| crystal | space group | theory | result |
|---|---|---|---|
| ThLa₂CaN₄ | I4/mmm, #139 | PET-OMat-S (machine-learned potential) | unit-cell volume (16 atoms) 285.6 Å³ |
| Pd₂SI₂ | I4₁/amd, #141 | r2SCAN+rVV10 | unit-cell volume 596.0 Å³; number of formula units Z 4; volume per atom 29.80 Å³ |
| ZrTiMo2Ge2 | Pmn21 | PET-OMat-S (machine-learned potential) | unit-cell volume (12 atoms) 201.9 Å³; volume per atom 16.83 Å³ |
| W₂Nb₃Ti₃O₁₆ | P1̄, #2 | rev-vdW-DF2 | unit-cell volume (24 atoms) 270.5 Å³ |
| TiCa₂O₄ | Fd3̄m, #227 | DFT (r2SCAN) | unit-cell volume 751.0 Å³; number of formula units Z 8; volume per atom 13.41 Å³ |
| Cs5GeP3 | P-62m | r2SCAN+rVV10 | unit-cell volume (Z = 1) 380.2 Å³ |
| Na3LaCl6 | R-3 | r2SCAN+D3(BJ) | unit-cell volume (hexagonal axes, Z = 3) 826.6 Å³ |
| CuBaSb | P6̄m2, #187 | PET-OMAD-S (machine-learned potential) | unit-cell volume (Z = 1) 84.54 Å³ |
| Cd₂ZnMg₃O₆ | Pm, #6 | BLYP | unit-cell volume (Z = 1) 168.9 Å³ |
| Ba2AgAs | R-3m | TPSSh | unit-cell volume (hexagonal axes) 486.8 Å³; number of atoms in the cell 12 |
| scheelite-type CaSeO₄ | - | SevenNet-l3i5 (machine-learned potential) | unit-cell volume 312.5 Å³; number of formula units Z 4; volume per atom 13.02 Å³ |
| B2 ZnSc | - | DFT-PBEsol | unit-cell volume (Z = 1) 35.98 Å³; volume per atom 17.99 Å³ |